Simulation summary

formula & space group & functional & result \\
\hline
InYS₂ & R3m & r2SCAN+rVV10 and r2SCAN & electron Frohlich coupling 1.86; electron polaron binding 49 meV; electron polaron mass 0.79 m_e; hole Frohlich coupling 1.46; hole polaron binding 37 meV; hole polaron mass 0.45 m_e \\
ZrBaGe₂O₇ & C2 & r²SCAN & electron Frohlich coupling 2.48; electron polaron binding 144 meV; electron polaron mass 0.83 m_e; mean longitudinal polar phonon 56 meV \\
SbO(SO4) & P-1 & r²SCAN & electron Frohlich coupling 3.37; electron polaron binding 170 meV; hole Frohlich coupling 4.57; hole polaron binding 233 meV; mean longitudinal polar phonon 48 meV \\
Zn₇MgSe₈ & F-43m & r²SCAN & electron Frohlich coupling 0.415; electron polaron binding 13 meV; electron polaron mass 0.14 m_e; hole Frohlich coupling 0.948; hole polaron binding 30 meV; hole polaron mass 0.91 m_e \\
inverse spinel Mg2SnO4 & Imma & r²SCAN & electron Frohlich coupling 1.41; electron polaron binding 114 meV; electron polaron mass 0.43 m_e; mean longitudinal polar phonon 79 meV \\
Sn₃SrS₄ & Pm & r2SCAN+rVV10 and r2SCAN & electron Frohlich coupling 0.641; electron polaron binding 18 meV; electron polaron mass 0.27 m_e; hole Frohlich coupling 0.832; hole polaron binding 23 meV; hole polaron mass 0.38 m_e \\
α-AlF₃ & R-3c & r²SCAN & electron Frohlich coupling 2.98; electron polaron binding 255 meV; electron polaron mass 1.0 m_e; hole Frohlich coupling 9.44; mean longitudinal polar phonon 82 meV \\
NaBO₄H₄ & P2₁2₁2₁ & r²SCAN & electron Frohlich coupling 3.10; electron polaron binding 202 meV; electron polaron mass 1.0 m_e; hole Frohlich coupling 14.0; mean longitudinal polar phonon 62 meV \\